First-principles data

1. Ca3ZrSi2O9 in P21/c, O vacancy, site 4e at 0.34 0.61 0.02: r²SCAN with HSE06 band edges number of singly occupied orbitals in the +2 charge state 0.00, number of singly occupied orbitals in the +1 charge state 1, number of singly occupied orbitals in the 0 charge state 0.00, number of singly occupied orbitals in the -1 charge state 1
2. marcasite-type FeP2 in Pnnm, Fe vacancy: r²SCAN with HSE06 band edges (remark: further charges may be stable) number of singly occupied orbitals in the +2 charge state 0.00, number of singly occupied orbitals in the +1 charge state 1, number of singly occupied orbitals in the 0 charge state 0.00
3. BeHgSe$_{2}$ in I$\bar{4}$2d, tetragonal, Vac$_{\mathrm{Hg}}$ defect: r²SCAN with HSE06 band edges number of singly occupied orbitals in the +2 charge state 0.00, number of singly occupied orbitals in the 0 charge state 0.00, number of singly occupied orbitals in the -1 charge state 1, number of singly occupied orbitals in the -2 charge state 0.00
4. CdHoCsTe$_{3}$ in Cmcm, orthorhombic, Vac$_{\mathrm{Cd}}$ defect: r²SCAN+rVV10 with HSE06 band edges number of singly occupied orbitals in the 0 charge state 0.00, number of singly occupied orbitals in the -1 charge state 1, number of singly occupied orbitals in the -2 charge state 0.00